At the PBEsol level, Be6NiO8 (space group Fm-3m) shows a conventional cell volume of 397.5 Å³, a number of formula units Z of 4 and a volume per atom of 6.624 Å³.